## Se2S [No. 1]
HSE06 results
calculated electronic band gap: 2.41 eV

## Sr2PtZn4Ga3 [No. 115]
r2SCAN results
lightness (L*): 84
colour parameter a*: -6
color parameter b*: 7
metric chroma C*ab: 9

## Ca2RhPuO6 [No. 14]
r2SCAN+U results
Pu-projected spin moment magnitude from a calculation with spin-orbit coupling: 2.69 μ_B
net spin moment μS from a spin-orbit calculation: 2.86 μB per formula unit

## Sr3Ga2O6 [No. 139], self-localized hole
r2SCAN results
self-trapping energy: 0.24 eV
Et − Ev: 0.82 eV
energy cost of the lattice distortion: 0.58 eV